DFT results

| crystal | system | functional | thermopower at 600 K for electron doping of 10²⁰ cm⁻³ within the constant scattering time approximation [μV K⁻¹] | conductivity effective mass at an electron concentration of 10²⁰ cm⁻³ and 600 K [m_0] | Nv*K* for electrons (n = 10²⁰ cm⁻³, T = 600 K) | doping-optimized n-type power factor at 600 K for a 10 fs scattering time [μW/(cm K²)] | doping-optimised n-type power factor along the most favourable axis at 600 K for a 10 fs scattering time [μW/(cm K²)] | n-type PF_best/PF_worst at 600 K and the optimal doping for the best axis |
|---|---|---|---|---|---|---|---|---|
| chalcopyrite zinc silicon diarsenide | temperature: 600, bands: hse06, doping: 20 | Boltzmann transport at a constant relaxation time (r2SCAN's bands fitted to HSE06's, with spin-orbit coupling) | -202 | 0.37 | 4.8 | 42.1 | 43.0 | 1.0 |